Formula; Symmetry; Case; Theory; Remark; Result
monoclinic Y₂CuPdO₆; P2₁/c, No. 14; -; r2SCAN+U; -; "Curie point 16 K; mean-field transition temperature T_MF 20 K; asymptotic Curie temperature 20 K; width of the magnon spectrum 18 meV; magnon stiffness 78 meV Å²; exchange stiffness A 0.27 pJ/m"
tetragonal SrAcON; P4/mmm, No. 123; -; r2SCAN meta-GGA; -; enthalpy of formation -2.10 eV/atom
orthorhombic Ba₃TaAs₃O; Pnma, No. 62; (0 0 1) slab, top layer Ba₃As, then 2 As, from the bulk band edges; r2SCAN+rVV10; -; conduction band minimum below the vacuum level 2.08 eV
hexagonal Sc₃Ni₂Ga₃; P-62m, No. 189; -; r2SCAN meta-GGA; -; "V_zz(Sc) 2.59 ×10²¹ V/m²; quadrupole asymmetry parameter for scandium 0.42; magnitude of the Sc quadrupole coupling constant 13.8 MHz; highest zero-field quadrupole resonance frequency of the Sc nuclei 2.90 MHz; V_zz(Ni) 6.20 ×10²¹ V/m²; quadrupole asymmetry parameter for nickel 0.00"
monoclinic BaCaLa₂Te₄; P2/m, No. 10; -; r2SCAN+rVV10; -; "imaginary part of the dielectric constant due to interband transitions at 0.5 eV 7.5; imaginary part of the dielectric constant due to interband transitions at 0.75 eV 3.5; imaginary part of the dielectric constant due to interband transitions at 1 eV 1.6; imaginary part of the dielectric constant due to interband transitions at 1.25 eV 1.9; imaginary part of the dielectric constant due to interband transitions at 1.5 eV 2.3; imaginary part of the dielectric constant due to interband transitions at 2 eV 1.6"
hexagonal LaZnIn; P6₃/mmc, No. 194; -; r2SCAN meta-GGA; -; spin polarisation P(E_F) 0.0 %
antiperovskite Mn3CuN; Pm-3m; dilute Sb solute; r2SCAN meta-GGA; "it replaces Cu; with a chemical potential of 0.0 eV for the replaced atom"; E_sol relative to the pure solute element 0.27 eV
cubic BaCuTiH₆; F-43m, No. 216; -; DFT-LDA; -; "density of states N(E) averaged over approximately E_F ± 0.2 eV 0.808 states/eV per atom; electron spin polarization in an energy window around E_F 93.75 %; maximum local spin moment 0.816 Bohr magnetons"
orthorhombic VCoB₃; Cmcm, No. 63; -; r2SCAN meta-GGA; -; enthalpy of formation -0.60 eV/atom
tetragonal Sc₅Co₄Sb; P4/mmm, No. 123; no spin; MS-PBEl; -; calculated E_g 0.00 eV
Pd2RuF8; C2/m; -; r2SCAN meta-GGA; -; "antiferromagnetic transition temperature 291 K; mean-field transition temperature T_MF 459 K; asymptotic Curie temperature -207 K; width of the magnon spectrum 145 meV; speed of the fastest magnons 44 km s⁻¹; min. magnon speed 18 km s⁻¹"
orthorhombic ordered Ta₀.₇₅Nb₀.₂₅; Cmcm, No. 63; +2.25% shear strain between [001] and [100]; DFT (PBEsol); -; "density of states N(E) averaged over approximately E_F ± 0.2 eV 1.329 states/eV per atom; E_strained − E_unstrained 1.784 meV atom⁻¹; stress in shear 1.447 GPa"
cubic CaCu₃Fe₂Sb₂O₁₂; Pn-3, No. 201; at 300 K; r2SCAN+U; -; "median mean free path (MFP) of heat-conducting phonons 60 nm; v_median of heat-carrying phonons 3.8 km s⁻¹; τ_median of heat-conducting phonons 13 ps"
monoclinic Mg₂ZnN₂; C2/m, No. 12; -; r2SCAN meta-GGA; -; c_v at 298 K 0.670 J/(g K)
trigonal BaZnBe₂(BO₃)₂F₂; P-3, No. 147; -; HSE06 hybrid DFT; -; calculated E_g 7.15 eV
monoclinic Mg₅MnS₆; C2/m, No. 12; -; HSE06 hybrid DFT; -; "electronic contribution to the dielectric constant 5.24; refractive index n 2.29; birefringence magnitude 0.002; reflectivity below the band gap 0.154; α_el 29.5 Å³ per formula unit"